{"compound": "Lu2Co3Ga9", "space_group": "Cmcm", "method": "DFT-r2SCAN", "volume of the conventional unit cell (Z = 4) [Å³]": 838.9}
{"compound": "BaAg2Ge2", "space_group": "I4/mmm", "method": "MACE-MPA-0 (machine-learned potential)", "volume of the conventional unit cell [Å³]": 235.6, "number of atoms in the cell": 10, "volume per atom [Å³]": 23.56}
{"compound": "Mg4HfTi3N8", "space_group": "C2/m", "method": "r2SCAN+rVV10", "volume of the conventional unit cell [Å³]": 322.9, "number of atoms in the cell": 32, "volume per atom [Å³]": 10.09}
{"compound": "calcium magnesium silicide", "space_group": "P4/nmm", "method": "DFT-r2SCAN", "volume of the conventional unit cell (6 atoms) [Å³]": 139.8, "volume per atom [Å³]": 23.30}
{"compound": "ZrPdSb", "space_group": "P4/nmm", "method": "DFT-r2SCAN", "volume of the conventional unit cell (6 atoms) [Å³]": 120.5}
{"compound": "B2 RhGa", "method": "OFR2", "volume of the conventional unit cell [Å³]": 26.90, "number of atoms in the cell": 2}
{"compound": "Fe3MoO6", "space_group": "P-1", "method": "r2SCAN+U", "volume of the conventional unit cell (20 atoms) [Å³]": 214.4, "volume per atom [Å³]": 10.72}
{"compound": "TiAu4", "space_group": "I4/m", "method": "AM05", "volume of the conventional unit cell (10 atoms) [Å³]": 165.3}
{"compound": "magnesium plumbide", "space_group": "Fm-3m", "method": "vdW-DF2", "volume of the conventional unit cell (Z = 4) [Å³]": 356.9, "volume per atom [Å³]": 29.74}
{"compound": "ZrTa2Se6", "space_group": "C2/m", "method": "r2SCAN+D4", "volume of the conventional unit cell (18 atoms) [Å³]": 423.5}
{"compound": "W2TeO9", "space_group": "Cmmm", "method": "DFT-PBEsol", "volume of the conventional unit cell [Å³]": 357.0, "number of formula units Z": 2}
{"compound": "L12 yttrium trialuminide", "method": "mBEEF", "volume of the conventional unit cell (4 atoms) [Å³]": 75.55}
{"compound": "BeAg2GeTe3Se", "space_group": "P1", "method": "DFT-PBEsol", "volume of the conventional unit cell [Å³]": 211.0, "number of formula units Z": 1}
{"compound": "HfSeTe", "space_group": "P-3m1", "method": "DFT (LDA)", "volume of the conventional unit cell [Å³]": 154.5, "number of formula units Z": 2, "volume per atom [Å³]": 25.74}
{"compound": "InAl", "space_group": "C2/m", "method": "WC", "volume of the conventional unit cell [Å³]": 86.06, "number of atoms in the cell": 4}
{"compound": "USi2", "space_group": "P6/mmm", "method": "DFT-HSE06", "remark": "doubtful: it relaxed to a cell whose proportions differ from the given one's by over 8%", "volume of the conventional unit cell [Å³]": 47.64, "number of formula units Z": 1, "volume per atom [Å³]": 15.88}
{"compound": "CuSbSe2", "space_group": "R3m", "method": "SevenNet-l3i5 (machine-learned potential)", "volume of the conventional unit cell (hexagonal axes) [Å³]": 322.3, "number of atoms in the cell": 12}
{"compound": "V3MoC4", "space_group": "P4/mmm", "method": "DFT-HSE06", "volume of the conventional unit cell [Å³]": 72.68, "number of atoms in the cell": 8}
{"compound": "TaAl", "space_group": "Immm", "method": "DFT-PBEsol", "volume of the conventional unit cell (Z = 4) [Å³]": 136.4}
{"compound": "Ta3Ni2", "space_group": "I4/mmm", "method": "BEEF-vdW", "volume of the conventional unit cell [Å³]": 154.5, "number of atoms in the cell": 10}
{"compound": "Sc5CN4", "space_group": "I4/m", "method": "DFT-r2SCAN", "volume of the conventional unit cell (20 atoms) [Å³]": 233.0}
{"compound": "HfWSi", "space_group": "Pnma", "method": "DFT-PBEsol", "volume of the conventional unit cell (Z = 4) [Å³]": 194.5}
{"compound": "tetragonal dimolybdenum nitride", "method": "rev-vdW-DF2", "volume of the conventional unit cell (12 atoms) [Å³]": 143.6}
{"compound": "Ge2BiSbTe4Se", "space_group": "Cm", "method": "DFT-PBEsol", "volume of the conventional unit cell [Å³]": 537.6, "number of formula units Z": 2}
{"compound": "KHInBP2O9", "space_group": "P-1", "method": "SevenNet-l3i5 (machine-learned potential)", "volume of the conventional unit cell [Å³]": 378.3, "number of atoms in the cell": 30}
{"compound": "La4C2IBr4", "space_group": "Immm", "method": "r2SCAN+rVV10", "volume of the conventional unit cell (22 atoms) [Å³]": 625.5}
{"compound": "Co4GeSi3", "space_group": "P21", "method": "GFN1-xTB (tight binding)", "volume of the conventional unit cell [Å³]": 185.4, "number of atoms in the cell": 16, "volume per atom [Å³]": 11.59}
{"compound": "Ca4Ti3O10", "space_group": "I4/mmm", "method": "rigid-ion Morse (force field)", "volume of the conventional unit cell [Å³]": 402.4, "number of atoms in the cell": 34}
{"compound": "Ga2Al3As2P3", "space_group": "Cm", "method": "PET-OMAD-S (machine-learned potential)", "volume of the conventional unit cell [Å³]": 425.7, "number of atoms in the cell": 20}
{"compound": "C16H48Ge4Ga2P2", "space_group": "P-1", "method": "r2SCAN+rVV10", "volume of the conventional unit cell (Z = 1) [Å³]": 708.3}
{"compound": "HfSn3SSe7", "space_group": "P3m1", "method": "optB88-vdW", "volume of the conventional unit cell (Z = 1) [Å³]": 317.6, "volume per atom [Å³]": 26.47}
{"compound": "CdMnTi2O6", "space_group": "R3", "method": "DFT-PBE", "volume of the conventional unit cell (hexagonal axes, Z = 3) [Å³]": 347.0}